Simulation summary

1. Cs2EuNb6Br18 [R-3]: r2SCAN+rVV10 elastic constant C11 43.2 GPa, elastic constant C12 13.9 GPa, elastic constant C13 15.7 GPa, elastic constant C33 47.1 GPa, elastic constant C44 15.7 GPa, elastic constant C14 -1.8 GPa
2. V6PtSn [Pm-3]: DFT-r2SCAN 450 nm reflectance 60 %, 550 nm reflectance 63 %, 633 nm reflectance 63 %, 650 nm reflectance 63 %
3. FeIr2Ru [Pmmm]: r2SCAN + SOC Fe orbital moment for magnetization along the c axis 0.104 μB, Ir orbital moment for magnetization along the c axis -0.007 μB, μ_orb of Ir (spins ∥ a) -0.040 μB
4. baddeleyite-type FOSc: DFT-r2SCAN frequency of the strongest IR mode 391 1/cm, highest infrared intensity among the vibrational modes 726 km/mol, sum of infrared (IR) band intensities 2249 km/mol, maximum polar LO phonon wavenumber 733 1/cm
5. Ag4S2SiSnTe4 [Cm], [010] axis strained uniaxially by +3.6%: SevenNet-l3i5 (machine-learned potential) (remark: doubtful: it relaxed to a cell whose proportions differ from the given one's by over 8%) V/N 29.2 Å³ per atom
6. Sn4S5 [I4/m], (001) surface: r2SCAN+rVV10 work function φ 4.67 eV
7. CaO4Sc2 [Fd-3m], vacant O site (VO): DD-RSH-CAM (remark: further charges may be stable) (+2/+1) defect level above the top of the valence band 3.88 eV, (+2/+1) defect level below the bottom of the conduction band 3.51 eV, (+1/0) defect level above the top of the valence band 5.16 eV, (+1/0) defect level below the bottom of the conduction band 2.23 eV
8. Mn2OsSi [F-43m]: DFT-PBEsol (remark: not the ground state) formation energy -0.33 eV per atom
9. AuCu4Gd [F-43m]: DFT-r2SCAN 450 nm reflectance 55 %, 550 nm reflectance 54 %, 633 nm reflectance 45 %, 650 nm reflectance 43 %
10. Fe4Ga [I4/m]: r2SCAN + SOC spin magnetisation 1.99 T
11. PdRu3Ti8 [P4/mmm]: DFT-PBEsol C33 244.8 GPa, C44 86.96 GPa, Poisson's ratio ν_H in the Hill approximation 0.290, longitudinal sound velocity v_l (polycrystalline) 6.221 km s⁻¹, polycrystalline transverse sound velocity 3.385 km s⁻¹, elastic Debye temperature θ_D 456.4 K
12. CdGaPS [R3m]: DFT-r2SCAN maximum polar LO phonon wavenumber 371 1/cm
13. Li2S(110) (Fm-3m)/CuInSe2(110) (I-42d): r2SCAN+rVV10 work per unit area to separate the interface into two free surfaces 1.02 J/m2, shortest distance across the interface 2.31 Å, potential step due to the interface dipole -1.17 eV
14. LaMg3Ni8 [R3m]: DFT-r2SCAN magnetic moment per atom 0.14 μB per atom
15. 1T-NbSe2 [P-3m1], +1.5% uniaxial strain along [1-100], other dimensions held: rVV10 average nearest-neighbor distance 2.643 Å, shortest Se–X distance (X in the first shell) 2.643 Å, distance from selenium to the furthest atom in its first coordination sphere 2.650 Å
16. YAg8Al4 [I4/mmm]: DFT-r2SCAN (remark: metallic, and in good metals electrons carry most of the heat) B/G ratio 2.74, P-wave velocity V_P 4.42 km s⁻¹, shear-wave speed c_s 2.19 km s⁻¹, average elastic wave velocity v_m 2.46 km s⁻¹, θ_D 281 K, κ_L,min 0.72 W/(m K)
17. LaCo4Sn3Sb9 [R3], temperature: 600, bands: hse06, carriers: electrons, doping: 19: AMSET without the carriers' screening of phonons (r2SCAN's bands fitted to HSE06's, with spin-orbit coupling) n-type carrier mobility at 600 K computed with AMSET 44 cm²/(V s), μ_e (AMSET, 600 K, second-best axis) 45 cm²/(V s), relative contribution of polar optical phonons to electron scattering in the pure crystal at 600 K 94 %, polar optical phonon scattering rate of electrons in the pure crystal at 600 K 51.9 per ps, AMSET-calculated mobility at 600 K for an electron concentration of 10¹⁹ cm⁻³ 41 cm²/(V s), electrical conductivity at an electron concentration of 10¹⁹ cm⁻³ and 600 K (AMSET) 68 S/cm
18. ordered TaSe1.75S0.25 [Pm]: rev-vdW-DF2 computed band-gap energy 0.00 eV
19. GeSb2Zn [R3m], start: HSE06: G0W0@HSE06 with spin-orbit coupling G0W0 class margin 0.03 eV, E_inv (G0W0, negative for inverted bands) -0.03 eV, lasting inversion energy E_inv at the G_0W_0 level -0.03 eV
20. AuNiTe [F-43m]: DFT-r2SCAN V/N 19.0 Å³ per atom
21. Hf3Sn3Ti2 [P63/mcm]: DFT-r2SCAN ε″ (interband, 3 eV) 14, ε″ (interband, 5 eV) 9.3
22. F8RhSr2 [C2/m]: r2SCAN shifted to the HSE06 gap long-wavelength refractive index 1.58, ε_inf 2.51, index of refraction at 589 nm 1.62, Δn (long-wavelength limit) 0.096, 589 nm birefringence 0.124, E_onset (direct absorption, α = 1/μm) 2.32 eV
23. Ag2Au5Pt [Pbam]: DFT-r2SCAN ε_1 at 633 nm -9.7, ε″(633 nm) 12
24. Cd4CuPt [P4/mmm]: DFT-HSE06 (remark: doubtful) mixing energy relative to PtCd2 and CuCd2 in the Fm-3m structure 2.614 meV per atom
25. Ba3H2O5Sc2 [I4/mmm], T = 300 K: DFT-r2SCAN frequency at 50% cumulative lattice thermal conductivity 46 1/cm, frequency at 90% cumulative lattice thermal conductivity 281 1/cm
26. CsPaGeO5 [C2/c]: DFT-r2SCAN E_above_hull 37 meV per atom, cohesive energy per atom 5.87 eV per atom, density ρ 6.08 g cm⁻³, spin-orbit-corrected formation energy per atom -2.739 eV per atom
27. KO8RbRe2 [C2/m]: DFT-r2SCAN V/N 18.6 Å³ per atom
28. Ag3SiSr [P4/nmm]: DFT-r2SCAN ε″ (interband, 0.5 eV) 19, ε″ (interband, 0.75 eV) 13, ε″ (interband, 1 eV) 13, ε″ (interband, 1.25 eV) 20, ε″ (interband, 1.5 eV) 20, ε″ (interband, 2 eV) 20
29. CoGa2Ti [Cmcm]: DFT-r2SCAN plasma energy ħω_p 3.32 eV, Fermi velocity v_F (rms) 3.48 ×10⁵ m/s, λ × ρ_0 17.2 ×10⁻¹⁶ Ω m², lowest free-carrier plasma energy 2.85 eV, ω_p,max 3.92 eV, resistivity × MFP along the best axis 12.4 ×10⁻¹⁶ Ω m²
30. Ba2OsH6 [Fm-3m]: DFT-r2SCAN elastic constant C11 85.0 GPa, elastic constant C12 26.6 GPa, elastic constant C44 17.6 GPa
31. HfNbSi2N5 [R3m]: DFT-r2SCAN formation energy -1.32 eV per atom
32. Zr36WAl17C18 [P-6m2]: DFT-r2SCAN (remark: the magnetic order is undecided) maximum local moment m_max 0.10 μB, magnetisation μ_0M 0.01 T, abs(P(E_F)) 1 %